Simulation summary

Y2Ir3Pd2B4 (No. 69) / r2SCAN / CIE 1976 lightness 73 / CIELAB a* 2 / CIELAB b* 10 / CIELAB chroma C* 10
AgGa3Al (P63mc) / r2SCAN / CIE 1976 lightness 96 / CIELAB a* 0.00 / CIELAB b* 1 / CIELAB chroma C* 1
TiVCr (I4mm) / r2SCAN / CIE 1976 lightness 77 / CIELAB a* 2 / CIELAB b* 1 / CIELAB chroma C* 2
Ti6SiN4 (No. 63) / r2SCAN / CIE 1976 lightness 81 / CIELAB a* -2 / CIELAB b* 6 / CIELAB chroma C* 6
BaNi3P3 (No. 223) / r2SCAN / CIE 1976 lightness 85 / CIELAB a* 2 / CIELAB b* 9 / CIELAB chroma C* 9
LaMn2Ir3 (P6/mmm) / r2SCAN / CIE 1976 lightness 82 / CIELAB a* 0.00 / CIELAB b* 6 / CIELAB chroma C* 6
Ag6ZnSb (No. 2) / r2SCAN / CIE 1976 lightness 85 / CIELAB a* 1 / CIELAB b* 0.00 / CIELAB chroma C* 1
LaGa4 (No. 139) / r2SCAN / CIE 1976 lightness 84 / CIELAB a* 0.00 / CIELAB b* 1 / CIELAB chroma C* 1
YMg4Au5 (No. 123) / r2SCAN / CIE 1976 lightness 90 / CIELAB a* -3 / CIELAB b* 0.00 / CIELAB chroma C* 3
Ti3Tc2Ag (No. 123) / r2SCAN / CIE 1976 lightness 80 / CIELAB a* -3 / CIELAB b* -2 / CIELAB chroma C* 4
BaSr2Pd (No. 63) / r2SCAN+rVV10 / CIE 1976 lightness 78 / CIELAB a* 0.00 / CIELAB b* 8 / CIELAB chroma C* 8
La2NiAgC (No. 123) / r2SCAN / CIE 1976 lightness 79 / CIELAB a* -9 / CIELAB b* 8 / CIELAB chroma C* 12
Cu15InAl4 (No. 123) / r2SCAN / CIE 1976 lightness 76 / CIELAB a* 19 / CIELAB b* -3 / CIELAB chroma C* 19
Y3Cu8Zn3 (No. 71) / r2SCAN / CIE 1976 lightness 84 / CIELAB a* 1 / CIELAB b* 7 / CIELAB chroma C* 7
Sc4MgRhCu2 (R-3m) / r2SCAN / CIE 1976 lightness 75 / CIELAB a* 1 / CIELAB b* 6 / CIELAB chroma C* 7
Nb3Ir2In3 (No. 189) / r2SCAN / CIE 1976 lightness 78 / CIELAB a* -2 / CIELAB b* 2 / CIELAB chroma C* 3